First-principles data

At the r2SCAN+rVV10 level, La2Se3 in Pnma (at a temperature of 300 K) shows a 50% thermal conductivity accumulation frequency of 53 cm⁻¹ and a 90% thermal conductivity accumulation frequency of 118 cm⁻¹. According to r2SCAN, static, by perturbation theory, RbCaBrCl2 in P4mm has a largest zero-frequency second-harmonic coefficient d for co-polarized fields of 0.22 pm/V and a static powder d_eff of 0.18 pm/V. At the DFT (r2SCAN) level, the (111) surface of HgWO4 in C2/c (ending in O over O and O) shows a Δz of surface O (positive away from the slab center) of 0.07 Å. According to r2SCAN + SOC, holes in ScGaO3 in R-3 has a Seebeck coefficient at 300 K and a carrier concentration of 1e+18 cm⁻³ of 788 uV/K, a Seebeck coefficient at 300 K and a carrier concentration of 1e+19 cm⁻³ of 590 uV/K, a Seebeck coefficient at 300 K and a carrier concentration of 1e+20 cm⁻³ of 392 uV/K and a Seebeck coefficient at 300 K and a carrier concentration of 1e+21 cm⁻³ of 201 uV/K.